Simulation summary

* NiCo5Se8 (F-43m, No. 216): r²SCAN bulk modulus B0 90 GPa
* Li8TaNb7O24 (R3, No. 146), Mn_Li, at (0, 0, 0.5), Wyckoff 3a: r2SCAN with HSE06 band edges (remark: further charges may be stable) transition level (+5/+3) above Ev 0.56 eV, transition level (+5/+3) below Ec 4.48 eV, triple donor level (+3/+2) above Ev 2.80 eV, triple donor level (+3/+2) below Ec 2.24 eV
* gaudefroyite (Ca4Mn3O3(BO3)3(CO3)): r2SCAN+U modulus of rigidity (G) 63.7 GPa, modulus of elasticity 161 GPa, ν 0.26, density 3.52 g/cc, modulus of hydrostatic compression 114 GPa, universal anisotropy index (5G_V/GR + KV/KR − 6) 0.01; vs measured: density 3.44 g/cm³ (gaudefroyite, calculated from cell, Mn-deficient composition, X-ray)
* SrMoNiP2 (I-4m2, No. 119): r²SCAN mean atomic volume 19 Å³/atom
* La2Mn2Si2N (C2/m, No. 12): r²SCAN mean atomic volume 19 Å³/atom
* Fe2Ni5Zn (I4/mmm, No. 139): r²SCAN volume dependence of the magnetic moment, ∂ln m/∂ln V 0.77, modulus of hydrostatic compression 190 GPa
* skutterudite iridium triarsenide, r²SCAN-relaxed geometry: RPA bulk modulus B0 143 GPa; vs measured: bulk modulus 150 GPa (skutterudite)
* Ag2ScF5 (Immm), at 6 GPa: HSE calculated band gap Eg 3.4 eV
* Tm2Mo2C3 (C2/m, No. 12): r²SCAN (remark: metallic, and in good metals electrons carry most of the heat) K/G 1.91, P-wave velocity VP 5.60 km/s, shear wave velocity 3.11 km/s, average elastic wave velocity vm 3.47 km/s, θD 425 K, glass limit of κ_lat 1.1 W/(m·K)
* hexagonal Sr(0001) on a m-LaVO4(001) substrate: r2SCAN+rVV10 (remark: this method failed a lab check: work of separation) work of separation (WoS) 1.38 J m-2
* BeAl2TeSe3 (P1, No. 1): AFQMC on cohesion (against r2SCAN+rVV10) cohesive energy correction ΔE_coh from AFQMC -0.10 eV per atom
* W deposited on In2AsP(110): r²SCAN interface energy per unit area 1.66 J m-2